formula	ordered moment (experimental) [μB]
LaTiO3 (Pnma, orthorhombic, for Ti, 10 K)	0.45